r2SCAN meta-GGA gives Ta3C (space group R-3m) a resistivity–mean free path product along the worst axis of 29.1 ×10⁻¹⁶ Ω m².
r2SCAN meta-GGA predicts that Y2NbPt3Ge4 (space group P-4m2) has a resistivity–mean free path product along the worst axis of 218 ×10⁻¹⁶ Ω m².
r2SCAN meta-GGA gives YRuCuSi2 (space group I-4m2) a resistivity–mean free path product along the worst axis of 17.5 ×10⁻¹⁶ Ω m².
r2SCAN+U predicts that Fe(PO4)F (space group C2/c) has a resistivity–mean free path product along the worst axis of 269 ×10⁻¹⁶ Ω m².
r2SCAN meta-GGA gives HfAg2 (space group I4/mmm) a resistivity–mean free path product along the worst axis of 28.7 ×10⁻¹⁶ Ω m² and a current spin polarization of -1 %.
r2SCAN meta-GGA predicts that Mg3Ga2Sn (space group P4/mmm) has a resistivity–mean free path product along the worst axis of 9.60 ×10⁻¹⁶ Ω m².
r2SCAN meta-GGA predicts that Nb5Ga2Sn (space group Fmmm) has a resistivity–mean free path product along the worst axis of 24.1 ×10⁻¹⁶ Ω m².
r2SCAN meta-GGA gives YbAl2Ge2 (space group P-3m1) a resistivity–mean free path product along the worst axis of 48.9 ×10⁻¹⁶ Ω m².
r2SCAN meta-GGA gives Sc4RuIr3 (space group I4/mmm) a resistivity–mean free path product along the worst axis of 16.0 ×10⁻¹⁶ Ω m².
r2SCAN+rVV10 gives Y5BiTe4 (space group Immm) a resistivity–mean free path product along the worst axis of 19.0 ×10⁻¹⁶ Ω m².
r2SCAN meta-GGA gives NiPtSi2 (space group P21/m) a resistivity–mean free path product along the worst axis of 16.9 ×10⁻¹⁶ Ω m².
r2SCAN meta-GGA predicts that Ca3Np2PuN6 (space group C2/m) has a resistivity–mean free path product along the worst axis of 218 ×10⁻¹⁶ Ω m² and a current spin polarization of 100 %.